| Formula | Space group | Functional | Remark | Result |
|---|---|---|---|---|
| GeBiGaS4 | I-4m2 | PET-OMat-S (machine-learned potential) | - | unit cell volume (14 atoms) 311.6 Å³; volume per atom 22.26 Å³ |
| rhombohedral AlBiO<sub>3</sub> | R3c | r2SCAN+rVV10 | - | cell volume V (hexagonal axes, 30 atoms) 329.4 Å³; volume per atom 10.98 Å³ |
| NbTiGe<sub>2</sub>Si<sub>2</sub> | C2 | PBEsol | - | cell volume (Z = 2) 178.7 Å³; volume per atom 14.89 Å³ |
| Ta<sub>2</sub>CSe<sub>2</sub> | P-3m1 | r2SCAN+rVV10 | - | volume of the conventional unit cell (Z = 1) 86.50 Å³ |
| Sr2Cu2SiGe | Pmm2 | PBEsol | - | volume of the unit cell 134.8 Å³; number of formula units Z 1 |
| Au3TaS2Te2 | Cmm2 | MACE-MPA-0 (machine-learned potential) | - | unit cell volume 455.0 Å³; number of formula units Z 2; volume per atom 28.44 Å³ |
| AlAgLi<sub>2</sub> | Fm-3m | vdW-DF2 | - | unit cell volume 265.4 Å³; number of atoms in the cell 16 |
| Al<sub>2</sub>InNAs<sub>2</sub> | I-4m2 | r2SCAN | - | cell volume V (Z = 2) 229.3 Å³ |
| PbSnCdTe3 | I4mm | PBEsol | - | conventional cell volume 366.7 Å³; number of formula units Z 2 |
| ZnPbSe<sub>2</sub> | P4/mmm | SOGGA | - | cell volume V (4 atoms) 93.69 Å³ |
| Y4PS3 | Pm-3m | LDA | - | cell volume (Z = 1) 161.5 Å³ |
| Cu<sub>4</sub>Co<sub>2</sub>Ni<sub>5</sub> | Cm | EAM (force field) | - | unit cell volume (Z = 2) 247.5 Å³; volume per atom 11.25 Å³ |
| Ta<sub>4</sub>Bi<sub>5</sub>NaO<sub>18</sub> | Cm | r2SCAN+rVV10 | - | unit cell volume (Z = 2) 740.9 Å³ |
| Heusler GaVMn<sub>2</sub> | Fm-3m | BEEF-vdW | - | volume of the conventional unit cell (Z = 4) 198.9 Å³ |
| AlBNP | Pmm2 | PET-OMat-S (machine-learned potential) | doubtful: it relaxed to a cell whose proportions differ from the given one's by over 8% | unit cell volume (Z = 1) 45.45 Å³ |
| sodium tetrachloropalladate (Na<sub>2</sub>PdCl<sub>4</sub>) | P4/mmm | r2SCAN+rVV10 | - | cell volume V (Z = 1) 161.3 Å³ |
| ZnCdSSe | R3m | PBEsol | - | cell volume V (hexagonal axes, 24 atoms) 561.9 Å³ |
| Zn<sub>3</sub>Ni<sub>4</sub>Fe | P4/mmm | r2SCAN | - | unit-cell volume 92.32 Å³; number of atoms in the cell 8 |
| Mg2Pt4Pd2B | I4/mmm | r2SCAN+rVV10 | - | unit cell volume 260.3 Å³; number of atoms in the cell 18; volume per atom 14.46 Å³ |
| ZnCuCoZr | F-43m | MS-B86bl | - | cell volume V (Z = 4) 233.3 Å³; volume per atom 14.58 Å³ |
| Li4FeAuCl8 | Cmmm | r2SCAN+U | - | conventional cell volume 580.4 Å³; number of atoms in the cell 28; volume per atom 20.73 Å³ |
| Ca4Cd4SiGe3 | I4mm | PBEsol | - | unit cell volume (24 atoms) 549.1 Å³; volume per atom 22.88 Å³ |
| W<sub>3</sub>ZrC<sub>2</sub> | P6<sub>3</sub>/mmc | SevenNet-0 (machine-learned potential) | - | cell volume V 167.2 Å³; number of atoms in the cell 12 |
| Cs2SrCaI2Br4 | I4/mmm | MACE-MPA-0 (machine-learned potential) | - | unit cell volume (20 atoms) 881.1 Å³ |
| Al<sub>3</sub>PtTi<sub>2</sub> | R-3m | PBEsol+SOC | - | cell volume (hexagonal axes, Z = 3) 277.0 Å³ |
| Ni<sub>8</sub>Pt | I4/mmm | SevenNet-l3i5 (machine-learned potential) | - | unit-cell volume (Z = 2) 205.9 Å³ |
| Pb4Zn2Si3O11(SO4) | P21 | r2SCAN | - | cell volume V (Z = 2) 716.5 Å³ |
| Ru<sub>16</sub>VTi<sub>7</sub>Ge<sub>8</sub> | Fm-3m | r2SCAN | - | conventional cell volume 1756 Å³; number of formula units Z 4 |
| LaLiIn5 | P4/mmm | r2SCAN | - | unit cell volume (Z = 1) 178.2 Å³; volume per atom 25.46 Å³ |
| Sn<sub>2</sub>SiGeO<sub>8</sub> | P1 | LDA | - | volume of the unit cell 158.5 Å³; number of formula units Z 1 |
| In<sub>4</sub>PtLi | I422 | PBE | - | unit-cell volume 253.8 Å³; number of atoms in the cell 12 |
| ScCa<sub>2</sub>O<sub>3</sub> | Immm | rSCAN | - | cell volume V 152.1 Å³; number of formula units Z 2 |